Crystal	Space group	Functional	Result
CsCl-type RuSc	-	DFT-PBE	volume of the conventional unit cell (2 atoms) 33.08 Å³
MgPd3Au2	P-62m	DFT-r2SCAN	volume of the conventional unit cell (6 atoms) 95.94 Å³
rocksalt TiN	Fm3̄m	DFT-r2SCAN	volume of the conventional unit cell (Z = 4) 75.82 Å³
Ag3Zn3Ga	P-1	DFT-r2SCAN	volume of the conventional unit cell 227.4 Å³; number of atoms in the cell 14
PuNaK₂F₆	Fm3̄m	DFT-r2SCAN	volume of the conventional unit cell (Z = 4) 715.2 Å³
Co₂LaB₂	I4/mmm	DFT-r2SCAN	volume of the conventional unit cell 131.6 Å³; number of atoms in the cell 10; volume per atom 13.16 Å³
GaSO₄F	P1	r²SCAN+rVV10	volume of the conventional unit cell 169.4 Å³; number of atoms in the cell 14
ordered Fe₂Si₁.₅Ge₁.₅	C222	CHGNet 0.3.0+D3(BJ) (machine-learned potential)	volume of the conventional unit cell (40 atoms) 501.2 Å³
PbZrSr₂O₆	P4/mmm	SevenNet-0 (machine-learned potential)	volume of the conventional unit cell 152.2 Å³; number of atoms in the cell 10; volume per atom 15.22 Å³
CuV₇	I4/mmm	DFT-PBEsol	volume of the conventional unit cell (Z = 2) 204.5 Å³
orthorhombic GeS	Pnma	r²SCAN+rVV10	volume of the conventional unit cell 169.4 Å³; number of atoms in the cell 8
IrRhNb₂	P4/mmm	DFT-r2SCAN	volume of the conventional unit cell (Z = 1) 62.92 Å³